| formula | space group | theory | remark | result |
|---|---|---|---|---|
| layered lithium niobite | - | HSE06 | - | unit cell volume 75.27 Å³; number of atoms in the cell 8; volume per atom 9.409 Å³ |
| orthorhombic WMnB | Pnma | r²SCAN | - | unit cell volume (12 atoms) 127.6 Å³ |
| monoclinic In10GaPb | C2 | AM05 | - | cell volume V 624.1 Å³; number of formula units Z 2; volume per atom 26.00 Å³ |
| NiSe2 | C2/m | r²SCAN | - | unit-cell volume (Z = 6) 322.4 Å³ |
| monoclinic Pb3Sn3Se2Te4 | C2/m | PBEsol | - | unit cell volume (Z = 2) 734.0 Å³ |
| tetragonal terbium vanadate | I4_1/amd | PBE | - | unit cell volume (24 atoms) 330.5 Å³ |
| rhombohedral manganese(II) oxide | R-3m | rigid-ion Morse (force field) | doubtful | cell volume V (hexagonal axes, 6 atoms) 65.65 Å³; volume per atom 10.94 Å³ |
| monoclinic hydrogen trititanate | C2/m | BEEF-vdW | - | unit-cell volume (48 atoms) 589.4 Å³ |